At the HSE level, CuAs2O6 (P-1) (remark: another spin order may be lower) shows a net magnetic moment of 1.00 μB/formula unit. According to r²SCAN, Co<sub>2</sub>NiB (No. 82) has a magnetic moment of 3.33 μB/formula unit. At the r2SCAN+U+rVV10 level, FeW<sub>2</sub>ReCl<sub>12</sub> (No. 162) (remark: the magnetic order is undecided) shows a total spin moment of 0.00 μB per formula unit. At the r²SCAN level, La2Rh3Sn5 (Ibam) shows a net moment of 0.00 μB/formula unit. At the r2SCAN+rVV10 level, HgSe<sub>3</sub>S<sub>3</sub> (No. 2) shows a magnetic moment of 0.00 μB/formula unit. At the r²SCAN level, Sr<sub>3</sub>NiIrO<sub>6</sub> (No. 167) shows a total magnetic moment per formula unit of 3.00 μB. At the r2SCAN+rVV10 level, CsZnScS<sub>3</sub> (No. 160) shows a magnetic moment of 0.00 μB per formula unit. At the GGA-PBEsol level, AcPt<sub>3</sub> (No. 221) shows a magnetic moment of 0.00 μB per formula unit. At the HSEsol level, CsZnSb (No. 194) shows a magnetic moment of 0.00 μB per formula unit. According to r²SCAN, TcCo<sub>2</sub>In<sub>8</sub> (No. 65) has a total spin moment per formula unit of 0.00 μB. At the r²SCAN level, SrRuO3 (I4/mcm) shows a magnetic moment of 2.00 μB/formula unit. At the r²SCAN level, SrBi<sub>4</sub>Te<sub>3</sub> (No. 221) shows a total magnetic moment of 0.00 μB/formula unit.